Formula, Space group, Case, Theory, Remark, Result
Ge32Se63S5 glass (at.%), -, -, r2SCAN+rVV10, a learned potential made the glass, density 4.038 g/cm³; Young's modulus 15.100 GPa; mean coordination 2.637; mean bond length 2.369 Å; formation energy -0.202 eV/atom
RuCoNi2Si8, No. 166, under 9 GPa, GGA-PBEsol, -, theoretical band gap 0.0 eV
Dy2Se2S, Pnma, -, r2SCAN+rVV10, 4f moments left out, net magnetic moment 0.0 μB per atom
La2AgAuGe2, No. 187, -, r²SCAN, -, plasma frequency 1.32 eV; rms Fermi velocity 3.37 ×10⁵ m/s; resistivity times mean free path 114 ×10⁻¹⁶ Ω m²; lowest plasma frequency 0.68 eV; highest plasma frequency 1.55 eV; resistivity times mean free path along best axis 85.8 ×10⁻¹⁶ Ω m²
SrCd2Sb2, No. 164, "(10-11) face, outermost layer Cd, subsurface Sb", r2SCAN+rVV10, -, outer atoms move out from slab middle (Cd) -0.65 Å
Mg2Cd3ZnSe6, No. 8, "neutral point defect V_Mg (site 1 of 2), relative to the pure elements, supercell of 36 atoms", HSE06, doubtful: it includes the strain energy of another functional's geometry, formation energy 5.8 eV
Ca3CuIn3Ge2, P-62m, -, r²SCAN, -, quadrupole coupling size (Cu) 3.99 MHz; highest NQR line (Cu) 1.99 MHz; field gradient Vzz (In) -8.06 ×10²¹ V/m²; field gradient's asymmetry (In) 0.11; quadrupole coupling size (In) 151 MHz; highest NQR line (In) 25.1 MHz
CsYCdSe3, No. 63, -, r2SCAN+rVV10, -, shear modulus 18 GPa; Young's modulus 44 GPa
ZrGa2, No. 65, -, r²SCAN, -, net magnetic moment 0.0 μB per atom
Hf2NbSe6, No. 148, -, LDA, -, density of states within about 0.2 eV of the Fermi level 0.437 states/eV per atom
La4Ni3Sn4, No. 146, -, "PBEsol+DMFT at 600 K with a fixed double counting, paramagnetic", -, "paramagnet's gap by DMFT 0.0 eV; mass enhancement by DMFT 1.12; electronic heat capacity coefficient γ by DMFT, per formula unit 21.8 mJ/(mol K²); largest instantaneous local moment along one axis by DMFT 1.01 μB; paramagnet's largest lasting local moment along one axis by DMFT 0.10 μB"
Cu2ZnGeSe2S2, No. 42, -, r²SCAN, -, "electrons per atom (filled shells, Cu 3d) 9.8; band centre from the valence band top (filled shells, Cu 3d) -2.08 eV; electrons per atom (filled shells, Zn 3d) 10; band centre from the valence band top (filled shells, Zn 3d) -7.55 eV; electrons per atom (filled shells, Ge 4s) 1.3; band centre from the valence band top (filled shells, Ge 4s) -10.62 eV"